Computed values

r2SCAN predicts that Y4Ru2Zn (R-3m, rhombohedral) has a unscreened plasma energy of free electrons of 3.87 eV, a least unscreened plasma energy over polarisations of 3.47 eV, a lowest plasmon of 11.21 eV, a plasmonic quality −ε1/ε2 at 633 nm of 0.02, a sunlight absorbed by an opaque piece of 44 % and a daylight through a 10 nm film of 26 %.
r2SCAN predicts that Rb3TaF7 (Cm) has a formation energy of -3.2 eV/atom.
r2SCAN gives BeHgZn2Te4 (I-4, tetragonal) a lowest optical phonon at the zone centre (negative if imaginary) of 43.40 cm⁻¹, a mean lattice thermal conductivity at 300 K of 3.196 W/(m K), a lattice thermal conductivity across the c axis at 300 K of 3.466 W/(m K), a lattice thermal conductivity along the c axis at 300 K of 2.654 W/(m K) and a mean lattice thermal conductivity at 300 K with a single isotope of each element of 3.256 W/(m K).
r2SCAN predicts that strontium hydroxychloride (P63mc, hexagonal) has a shear modulus of 17.5 GPa, a Young's modulus of 45.8 GPa, a Poisson ratio of 0.31, a density of 3.13 g/cm³, a hydrostatic bulk modulus of 39.6 GPa and a universal anisotropy index of 0.21.
r2SCAN gives a (110)-oriented Zr4Al surface (I4/m, tetragonal) (film 9.9 angstroms in thickness) a mean distance to the nearest neighbour of 2.982 Å, a distance between the film's outermost nuclei of 8.604 Å and a shortest distance between two atoms of 2.944 Å.
r2SCAN+U+rVV10 gives K3AgMn2Br8 (P-3m1, trigonal) an electron effective mass of 0.47 m_e.
r2SCAN+rVV10 shifted to the HSE06 gap gives KGdTeSe (R3m) a refractive index at long wavelengths of 2.43, an electronic permittivity of 5.92, a refractive index at 589 nm of 2.71, a birefringence at long wavelengths of 0.170, a birefringence at 589 nm of 0.338 and an onset of direct absorption at 1 per μm of 2.41 eV.
rVV10 predicts that H2Pb2SOI2 (Cm, monoclinic) has a lowest optical phonon at the zone centre (negative if imaginary) of 18.53 cm⁻¹.
HSE06 + SOC predicts that electrons in LaAg5F8 (I-4m2) has a highest power factor over relaxation time (300 K) of 3.1 ×10¹⁰ W/(m K² s), a highest power factor over relaxation time (600 K) of 8.6 ×10¹⁰ W/(m K² s) and a highest power factor over relaxation time (900 K) of 15 ×10¹⁰ W/(m K² s).
r2SCAN+rVV10 with HSE06 band edges gives Cmcm Hf3AlN(001) on I4mm Pb2ZrTiO6(100) [perovskite (110)] (remark: this method failed a lab check: a barrier's change between two metals on one substrate) a hole barrier of 2.99 eV.
r2SCAN+rVV10 gives C14H14MoO6 (P-1) a hole mass (at 5° from c) of 20 m_e.
r2SCAN+rVV10 gives NiGe(101) on top of TiN(100) a work of separation of 1.90 J/m², a shortest distance across of 1.96 Å and a contact potential of 1.91 eV.
r2SCAN predicts that Ti3In/amorphous Al2O3 (remark: a learned potential made the glass) has a work function of the parted electrode of 3.73 eV and a unrelaxed work of separation of 1.93 J/m².
r2SCAN gives CoZr6N4 (Cmcm) an elastic constant (C44) of 110 GPa, an elastic constant (C55) of 131 GPa and an elastic constant (C66) of 142 GPa.
r2SCAN, from the optical spectrum gives MnGa2 (P4/mmm) a plasma energy of the free electrons of 4.13 eV.
r2SCAN gives Sr3Zn2Ge4 (C2/m, monoclinic) a reflectance (450 nm) of 44 %, a reflectance (550 nm) of 44 %, a reflectance (633 nm) of 41 % and a reflectance (650 nm) of 40 %.
r2SCAN+rVV10 gives KBeAlTe3 (C2/c, monoclinic) a bulk modulus of 30 GPa.
r2SCAN+U shifted to the HSE06 gap predicts that CrGeSbO6 (P42nm, tetragonal) has a refractive index at 589 nm (across c) of 2.01 and a refractive index at 589 nm (along c) of 2.13.
r2SCAN predicts that La2Co2Ge2N (C2/m, monoclinic) has a density of 7.25 g/cm³, an energy above competing phases of 58 meV/atom, a cohesive energy of 5.03 eV/atom and a states at Fermi level of 0.42 per eV per atom.
r2SCAN gives ordered AgIn0.5Ga0.5O2 (P-3m1, trigonal) a shear modulus of 35.5 GPa, a Young's modulus of 98.1 GPa, a Poisson ratio of 0.38, a density of 7.23 g/cm³, a hydrostatic bulk modulus of 134 GPa and a universal anisotropy index of 6.8.
r2SCAN, of the electrons alone, at long wavelengths predicts that LaAuO3 (Pbcm) has a birefringence of 0.449 and a refractive index of 2.293.
r2SCAN gives the (01-12) surface of Ni2Ga3Sb (R3m) (no spin) a surface energy of 1.0 J/m2.
HSE06+D3 predicts that zinc-blende ZnSe (F-43m, cubic) has a static dielectric constant of 9. As measured, it has a static permittivity of 9.1 (unclamped).
r2SCAN+rVV10 predicts that a (101)-oriented Tm2Hg surface (I4/mmm, tetragonal) has a surface energy of 1.4 J/m2.
r2SCAN gives BaZn2Sn2O7 (I4/mmm) an electrons per atom (filled shells, Ba 5p) of 5.9, a band centre from the valence band top (filled shells, Ba 5p) of -10.79 eV, an electrons per atom (filled shells, Zn 3d) of 10, a band centre from the valence band top (filled shells, Zn 3d) of -4.57 eV, an electrons per atom (filled shells, Sn 5s) of 0.6 and a band centre from the valence band top (filled shells, Sn 5s) of -6.84 eV.
r2SCAN+U gives MgCoO2 (P21/m, monoclinic) a bulk modulus of 179 GPa.
r2SCAN gives Co2MoGa (P4/mmm) (remark: The state that began with all its spins parallel has lost its moments, and lies 87 meV per spin above this order in r2SCAN, which is far less than parallel spins do in the model. So its spins don't follow the model, and none of these values can be relied on) a Neel temperature of 394 K, a mean field temperature of 619 K, a Curie Weiss temperature of -898 K, a magnon bandwidth of 334 meV and a fastest magnon speed of 83 km/s.
r2SCAN gives PbNbO3 (Pm-3m, cubic) (same cell size and shape as PbTiO3) a density of states within about 0.2 eV of the Fermi level of 0.359 states/eV per atom.
LDA predicts that MnFe4Al3 (P4/mmm, tetragonal) (uniaxial [001] strain of +2%) (remark: doubtful) has a volume of 11 Å³/atom.
r2SCAN gives Y2Pt3InAl4 (P-4m2, tetragonal) a reflectance (450 nm) of 46 %, a reflectance (550 nm) of 47 %, a reflectance (633 nm) of 63 % and a reflectance (650 nm) of 65 %.
dielectric-dependent PBE0 predicts that the interface between amorphous AlHoO3 and GaN (remark: a learned potential made the glass; 4f levels left out) has a calculated insulator gap of 6.37 eV.
r2SCAN+U gives Mn2SnV3(PO4)6 (P1, triclinic) an energy above hull of 9 meV/atom, a density of 3.53 g/cm³ and a formation energy with spin-orbit coupling of -2.459 eV/atom.